First-principles data

We ran r2SCAN on Mg2NbRh3 (P4/mmm) and found that its formation energy relative to the convex hull is 48 meV/atom, its cohesive energy is 4.92 eV/atom, its DOS(E_F) is 0.33 per eV per atom, its bare electronic specific heat coefficient γ is 4.62 mJ/(mol K²) and its density is 8.11 g/cm³. We ran PBEsol+DMFT on Sc2Pd2Sn (R-3m) and found that its electronic heat capacity coefficient is 2.420 mJ/(mol K²). We ran r2SCAN on Ni3Pt2 (R-3m) and found that its formation energy relative to the convex hull is 64 meV/atom, its cohesive energy is 5.11 eV/atom, its DOS(E_F) is 0.70 per eV per atom, its bare electronic specific heat coefficient γ is 8.20 mJ/(mol K²), its density is 14.59 g/cm³ and its formation energy per atom including spin-orbit coupling is -0.043 eV/atom. When Ba2Ag2TeSeF2 (P4mm) is calculated with r2SCAN, the C_V,m at 50 K is 96.0 J/(mol K), the C_V,m at 100 K is 152.8 J/(mol K), the C_V,m at 200 K is 184.8 J/(mol K), the C_V,m at 298 K is 192.8 J/(mol K), the C_V,m at 600 K is 197.6 J/(mol K) and the C_V,m at 1000 K is 199.2 J/(mol K). We ran r2SCAN on Na3TlO2 (Pnma) and found that its C_V,m at 50 K is 33.6 J/(mol K), its C_V,m at 100 K is 77.4 J/(mol K), its C_V,m at 200 K is 120.6 J/(mol K), its C_V,m at 298 K is 135.0 J/(mol K), its C_V,m at 600 K is 145.8 J/(mol K) and its C_V,m at 1000 K is 148.2 J/(mol K). We ran r2SCAN on NaZnSiO3(OH) (P2_12_12_1) and found that its S_vib at 50 K is 9.6 J/(mol K), its S_vib at 100 K is 38.4 J/(mol K), its S_vib at 200 K is 95.2 J/(mol K), its S_vib at 298 K is 141.6 J/(mol K), its S_vib at 600 K is 246.4 J/(mol K) and its S_vib at 1000 K is 336.0 J/(mol K). We ran r2SCAN on ScNbAl2 (P4/mmm) and found that its formation energy relative to the convex hull is 107 meV/atom, its cohesive energy is 4.75 eV/atom, its DOS(E_F) is 0.72 per eV per atom, its bare electronic specific heat coefficient γ is 6.80 mJ/(mol K²) and its density is 4.50 g/cm³. When Ta2VPt3 (Pmma) is calculated with r2SCAN, the formation energy relative to the convex hull is 0.0 meV/atom, the cohesive energy is 6.96 eV/atom, the DOS(E_F) is 0.50 per eV per atom, the bare electronic specific heat coefficient γ is 7.02 mJ/(mol K²), the density is 17.67 g/cm³ and the formation energy per atom including spin-orbit coupling is -0.691 eV/atom. We ran r2SCAN on TiPd2Cu (P4/mmm) and found that its formation energy relative to the convex hull is 60 meV/atom, its cohesive energy is 4.67 eV/atom, its DOS(E_F) is 0.44 per eV per atom, its bare electronic specific heat coefficient γ is 4.12 mJ/(mol K²) and its density is 9.39 g/cm³. When ZrNbB2 (Amm2) is calculated with r2SCAN, the formation energy relative to the convex hull is 46 meV/atom, the cohesive energy is 6.91 eV/atom, the DOS(E_F) is 0.35 per eV per atom, the bare electronic specific heat coefficient γ is 3.28 mJ/(mol K²) and the density is 6.86 g/cm³. When cubic perovskite BaNiO3 (Pm-3m) (on the lattice of SrNiO3) is calculated with PBEsol+DMFT, the electronic heat capacity coefficient is 5.930 mJ/(mol K²). We ran r2SCAN on Gd3BiO7 (P-1) and found that its S_vib at 50 K is 21 J/(mol K), its S_vib at 100 K is 73 J/(mol K), its S_vib at 200 K is 175 J/(mol K), its S_vib at 298 K is 257 J/(mol K), its S_vib at 600 K is 428 J/(mol K) and its S_vib at 1000 K is 563 J/(mol K). We ran r2SCAN+rVV10 on RbAgI3 (Cmc2_1) and found that its formation energy relative to the convex hull is 88 meV/atom, its cohesive energy is 2.40 eV/atom, its DOS(E_F) is 0.11 per eV per atom, its bare electronic specific heat coefficient γ is 1.25 mJ/(mol K²), its density is 4.27 g/cm³ and its formation energy per atom including spin-orbit coupling is -0.719 eV/atom. When SrLaGaO4 (I4mm) is calculated with r2SCAN, the C_V,m at 50 K is 27.3 J/(mol K), the C_V,m at 100 K is 71.4 J/(mol K), the C_V,m at 200 K is 122.5 J/(mol K), the C_V,m at 298 K is 144.9 J/(mol K), the C_V,m at 600 K is 165.9 J/(mol K) and the C_V,m at 1000 K is 171.5 J/(mol K). When Y4Fe2InGe4 (C2/m) is calculated with r2SCAN, the formation energy relative to the convex hull is 11 meV/atom, the cohesive energy is 4.69 eV/atom, the DOS(E_F) is 0.38 per eV per atom, the bare electronic specific heat coefficient γ is 9.9 mJ/(mol K²) and the density is 6.45 g/cm³. When NiSbS (Pmn2_1) is calculated with r2SCAN, the formation energy relative to the convex hull is 7 meV/atom, the cohesive energy is 3.73 eV/atom, the DOS(E_F) is 0.44 per eV per atom, the bare electronic specific heat coefficient γ is 3.09 mJ/(mol K²), the density is 6.50 g/cm³ and the formation energy per atom including spin-orbit coupling is -0.340 eV/atom. In the lab, NiSbS (ullmannite, P213) shows a density of 6.6 g/cm³.